Computed values

formula  space group  case  method  remark  result
La2RhPt3Al4  No. 115  -  DFT (r2SCAN)  -  width of hyperbolic range 0.00 eV; mean interband ε2 from 800 to 2500 nm 41
Y2RhCu  P21/m  -  DFT (r2SCAN)  -  interband ε2 (3 eV) 13; interband ε2 (5 eV) 5.7
Ba2NbMoO6  No. 225  -  r²SCAN+U  -  elastic constant (C11) 324 GPa; elastic constant (C12) 87.5 GPa; elastic constant (C44) 84.2 GPa
BaY2NiO5  No. 71  -  derived from the RPA on the spins' coupling (on r²SCAN+U's orbitals)  -  lead of the best antiparallel order over parallel spins by the RPA 57 meV per magnetic atom
GdYbCd2  No. 225  -  DFT (r2SCAN)  -  mean Bader charge (Gd) 1.26 e; mean Bader charge (Yb) 1.25 e; mean Bader charge (Cd) -1.26 e
Na2ZnRh2O6  C2/m  -  DFT (r2SCAN)  -  nearest neighbours (Rh–O) 1.96 Å; nearest neighbours (Zn–O) 1.98 Å; nearest neighbours (Na–O) 2.35 Å
La2S3  No. 62  -  r²SCAN+rVV10  -  electron density of states mass 0.49 m_e; effective density of conduction states at 300 K 8.7e+18 per cm³; distance to the next conduction band 0.43 eV; hole mass 1.1 m_e; hole density of states mass 2.1 m_e; effective density of valence states at 300 K 7.6e+19 per cm³
NbGa3B2  C2  -  DFT (r2SCAN)  -  net moment 0.0 μB per atom
Cmc21 Rb2Se3(010)/Pnma GeSe(001) junction, lattice match 2  -  -  r²SCAN+rVV10  -  work of separation 0.321 J/m²; shortest distance across 2.73 Å; interface dipole -1.50 eV
CsNa2TaS4  No. 121  -  hybrid DFT (HSE06)  -  calculated band gap 3.6 eV
TaNb  No. 65  (001)-oriented surface  DFT (r2SCAN)  -  surface energy 2.4 J/m²
IrPtAl2  No. 225  -  HISS  -  lowest optical phonon at the zone centre (negative if imaginary) 102.3 cm⁻¹
Na4ThMo4O16  I41/a  -  DFT (r2SCAN)  -  electron density of states mass 3.6 m_e; effective density of conduction states at 300 K 1.7e+20 per cm³; distance to the next conduction band 0.05 eV; hole mass 11 m_e; hole density of states mass 14 m_e; effective density of valence states at 300 K 1.3e+21 per cm³
β-MoNi4  -  (110)-oriented surface, outermost layer Ni, subsurface Ni and Mo  DFT (r2SCAN)  -  tensile surface stress averaged over directions 1.3 N/m
Te3SeO8  P-1  S on O's site, site 2i at 0.32 0.36 0.07  r²SCAN+rVV10 with HSE06 band edges  further charges may be stable  emission width at 300 K (hole capture at charge -2) 0.54 eV
MnCu3  No. 221  -  DFT (r2SCAN)  -  net moment 0.0 μB per atom